Simulation summary

DFT-r2SCAN run on Bi2 F11 Zn1 [Ibam] finished: field gradient Vzz (Bi) = 22.7 ×10²¹ V/m², field gradient's asymmetry (Bi) = 0.29, quadrupole coupling size (Bi) = 231 MHz, highest NQR line (Bi) = 38.3 MHz, field gradient Vzz (Zn) = 7.21 ×10²¹ V/m², field gradient's asymmetry (Zn) = 0.38
r2SCAN+rVV10 with HSE06 band edges run on gamma-Sr₂GeSe₄, Ni at the Ge position finished: transition level above valence band (+2/+1) = 0.25 eV, transition level below conduction band (+2/+1) = 2.46 eV, transition level above valence band (+1/0) = 0.59 eV, transition level below conduction band (+1/0) = 2.11 eV, transition level above valence band (0/-1) = 0.96 eV, transition level below conduction band (0/-1) = 1.74 eV
DFT-HSE06 run on non-crystalline AlMgO (atomic ratio Al:Mg:O = 28.6:14.3:57.1), Cu at an interstitial site, mean over sites (remark: this method failed its lab check; a learned potential made the glass) finished: effective correlation energy U (charge +1) = 2.76 eV, effective correlation energy U (charge 0) = -0.43 eV
r2SCAN+rVV10 run on Y₂C(0001)/CoPt(001) junction finished: work of separation = 4.10 J/m², shortest distance across = 2.70 Å, contact potential = -1.32 eV
r2SCAN+U run on BaMnF₄ (barium manganese fluoride) [Cmc2₁] finished: formation energy = -3.58 eV per atom
DFT-r2SCAN run on Au1 Sb2 Sn1 [Cmmm] finished: calculated band gap = 0.00 eV
r2SCAN+rVV10 run on XeF₄(100)/MgCN₂(112̄0) junction finished: work of separation = 1.12 J/m², shortest distance across = 1.85 Å, interface dipole = 2.23 eV
DFT-r2SCAN run on Ca1 In7 [Fm3̄m] finished: resistivity at 300 K of a square wire 8 nm wide in r2SCAN = 35.7 μΩ cm
RPA@r2SCAN run on HfSe₂ (hafnium diselenide) [R3̄m] finished: formation energy = -1.48 eV per atom
DFT-HSE06 run on Ba3 Nb2 O9 Ti1 [P3̄m1] finished: sizes of the largest moments within atomic spheres (Ti) = 0.14 μB
PBEsol+D3(BJ) run on Ba3SrSn2O6 [P-3m1] (remark: doubtful: it includes the strain energy of another functional's geometry) finished: formation energy = -2.39 eV per atom
r2SCAN with spin–orbit coupling run on Al4 Au1 Fe3 [P4/mmm] finished: orbital moments (spins along a, Au) = 0.007 μB
DFT-r2SCAN run on Au1 Mo1 Ti2 [P4/mmm] finished: bulk modulus = 170 GPa
r2SCAN+rVV10 run on BaS₂ (barium disulfide) [Immm] finished: hole mass (along a) = 0.56 m_e, hole mass (along b) = 0.74 m_e, hole mass (along c) = 0.98 m_e
DFT-r2SCAN run on InAl11O17 [P63/mmc] finished: volume = 10.7 Å³ per atom
r2SCAN with HSE06 band edges run on CaV2O6 [C2/m], Si on V's site (remark: further charges may be stable) finished: zero phonon line (electron capture at charge 0) = 2.32 eV, relaxation energy (electron capture at charge 0) = 1.12 eV, mean phonon energy (electron capture at charge 0) = 65 meV, lower bound on the Huang Rhys factor (electron capture at charge 0) = 17.1, classical barrier to nonradiative capture (electron capture at charge 0) = 0.32 eV, emission peak if radiative (electron capture at charge 0) = 1.20 eV
HSEsol run on Mo1 Ta5 [C2/m] finished: density of states within about 0.4 eV of the Fermi level = 0.816 states/eV per atom
r2SCAN with spin–orbit coupling run on Be1 Cl4 Li2 [I4̄2m] finished: r2SCAN gap with the coupling = 6.93 eV
r2SCAN+rVV10 with HSE06 band edges run on As4 Ge1 Hg2 Si1 [I4̄], As vacancy, in the growth that favours it most (remark: further charges may be stable) finished: formation energy with Fermi level at valence band top (charge 0) = 1.48 eV, formation energy with Fermi level at valence band top (charge -1) = 1.56 eV, formation energy with Fermi level at valence band top (charge -2) = 2.32 eV
DFT-r2SCAN run on B1 F5 Mg1 [C2/c] finished: bulk modulus = 34 GPa
HSE06 with spin–orbit coupling run on Al2 S1 Si1 [I4̄2d] finished: undoped Seebeck coefficient (a, 900 K) = -544 μV/K, undoped Seebeck coefficient (c, 900 K) = -441 μV/K
HSE06 with spin–orbit coupling run on Ca1 Ge4 O9 [C2], conduction electrons finished: Seebeck coefficient at 300 K (doping 1e+18 per cm³) = -364 μV/K, Seebeck coefficient at 300 K (doping 1e+19 per cm³) = -177 μV/K, Seebeck coefficient at 300 K (doping 1e+20 per cm³) = -51 μV/K
DFT-HSE06 run on α-quartz germanium dioxide, complex of F at the O position and Y at the Ge position (remark: the host may rearrange around F_O–Y_Ge(+2); shallow levels aren't counted) finished: highest stable charge = 2 e
DFT-r2SCAN run on F5 Hg1 K2 [C2/c] finished: electron density of states mass = 15 m_e, effective density of conduction states at 300 K = 1.4e+21 per cm³, distance to the next conduction band of its spin = 0.00 eV, hole mass = 2.6 m_e, hole density of states mass = 8.4 m_e, effective density of valence states at 300 K = 6.1e+20 per cm³